Formula, Symmetry, Functional, Result
Ba2Nb3O10Rb, #63, r²SCAN, unit cell volume (Z = 4) 992.6 Å³
6H-cadmium iodide, #156, PBEsol+D3(BJ), unit cell volume 294.3 Å³; number of formula units Z 3
BiCuIn2Te2, #119, HSE, unit cell volume (12 atoms) 397.4 Å³; volume per atom 33.12 Å³
CGaV2, #166, vdW-DF3-opt1, "unit cell volume (hexagonal axes, 12 atoms) 141.3 Å³"
SrCa2Au3, P4/mmm, r²SCAN, unit cell volume 148.2 Å³; number of atoms in the cell 6
cubic sodium sulphide, -, GGA-PBE, unit cell volume (12 atoms) 284.4 Å³
cobalt monosilicide, #14, r2SCAN+SOC, unit cell volume 84.37 Å³; number of atoms in the cell 8
ZrAsTe, Immm, r2SCAN+rVV10, unit cell volume (12 atoms) 273.0 Å³
aluminum monoselenide, #194, r²SCAN, unit cell volume (8 atoms) 208.1 Å³
TiTa4NbGe3, R3, r²SCAN, "unit cell volume (hexagonal axes, Z = 3) 485.4 Å³"
N6Pb3W2, #139, HSE, unit cell volume 341.7 Å³; number of atoms in the cell 22
chromium(III) phosphate, #62, r2SCAN+U, unit cell volume (24 atoms) 256.8 Å³
As32CaMg7Si16Zn8, #82, r2SCANh, unit cell volume 2888 Å³; number of atoms in the cell 128; volume per atom 22.56 Å³
calcium zirconium sulfide, #62, GGA-PBEsol, unit cell volume (20 atoms) 418.7 Å³
NbMoSe4, Pm, r2SCAN+D3(BJ), unit cell volume 126.1 Å³; number of formula units Z 1
CuNiRu2, #160, PET-OMat-S (machine-learned potential), "unit cell volume (hexagonal axes, Z = 3) 153.8 Å³"
silver indium sulfide, #166, r²SCAN, "unit cell volume (hexagonal axes, 12 atoms) 239.3 Å³; volume per atom 19.94 Å³"
Mg2Zn2SeTe3, Pm, GGA-PBEsol, unit cell volume 231.7 Å³; number of formula units Z 1
Br2Li4NNa, #166, HSE, "unit cell volume (hexagonal axes, 24 atoms) 396.1 Å³"
rubidium carbonate, #193, MACE-MPA-0 (machine-learned potential), unit cell volume 215.3 Å³; number of formula units Z 2; volume per atom 17.95 Å³
cubic antiperovskite OPbSr3, -, WC, unit cell volume 134.5 Å³; number of formula units Z 1; volume per atom 26.90 Å³
NaRuAsO6, C2, r²SCAN, unit cell volume 221.2 Å³; number of atoms in the cell 18; volume per atom 12.29 Å³
Ba2IrAu2, Cmcm, r²SCAN, unit cell volume (20 atoms) 578.8 Å³
InLiSeSnTe3, #1, WC, unit cell volume (7 atoms) 223.9 Å³